compound & space group & theory & result \\
\hline
RuTm$_{9}$V$_{4}$ & P6$_{3}$/mmc & PBE & volume of the conventional unit cell (28 atoms) 671.4 Å³ \\
BaBrNSr & R$\bar{3}$m & r2SCAN & volume of the conventional unit cell (hexagonal axes, 24 atoms) 643.6 Å³ \\
InSe$_{3}$Y & P2$_{1}$/m & PET-OMAD-S (machine-learned potential) & conventional cell volume 285.1 Å³; number of atoms in the cell 10 \\
YPtSn & P63mc & optB86b-vdW & unit-cell volume 131.5 Å³; number of atoms in the cell 6 \\
BaGaGe & P$\bar{6}$m2 & SCAN & conventional cell volume (3 atoms) 83.42 Å³ \\
MgZn2O3 & P3m1 & PET-OMat-S+D3(BJ) (machine-learned potential) & unit cell volume 144.7 Å³; number of atoms in the cell 12 \\
α-nickel(II) sulfide & P6$_{3}$/mmc & PBE & cell volume 53.91 Å³; number of atoms in the cell 4 \\
MoN$_{2}$V & Pmma & MACE-MPA-0 (machine-learned potential) & volume of the unit cell (Z = 2) 75.75 Å³ \\
Al$_{12}$As$_{12}$CaCd$_{11}$S$_{12}$ & R3m & r2SCAN+rVV10 & unit cell volume (hexagonal axes, Z = 3) 3325 Å³ \\
magnesium selenite & Pnma & r2SCAN & volume of the unit cell (20 atoms) 227.6 Å³ \\
lanthanum copper oxysulfide & P4/nmm & PBEsol & unit-cell volume 129.8 Å³; number of formula units Z 2 \\
CdMgO$_{6}$Zn$_{4}$ & C2/m & MACE-MPA-0 (machine-learned potential) & cell volume V 256.5 Å³; number of atoms in the cell 24; volume per atom 10.69 Å³ \\